r2SCAN gives TiAlB4 [P6/mmm] a volume of the conventional unit cell of 51.00 Å³ and a number of formula units Z of 1.
r2SCAN gives Ni4RhTa [No. 216] a unit-cell volume (Z = 4) of 285.8 Å³.
r2SCANh gives Ga2MgN4Pb [No. 121] a volume of the unit cell of 207.4 Å³ and a number of formula units Z of 2.
HSE06 gives delafossite AlCuO2 [No. 166] a conventional cell volume (hexagonal axes, 12 atoms) of 119.5 Å³ and a volume per atom of 9.960 Å³.
LDA gives cubic LaAlO3 [Pm-3m] a unit cell volume (Z = 1) of 52.51 Å³.
r2SCAN gives β-AlCo a volume of the unit cell (Z = 1) of 22.76 Å³ and a volume per atom of 11.38 Å³.
r2SCAN predicts that D022 Al3V [No. 139] has a unit cell volume of 115.3 Å³ and a number of formula units Z of 2.
PBEsol predicts that Sr4PBiO [I4mm] has a conventional cell volume of 399.6 Å³ and a number of formula units Z of 2.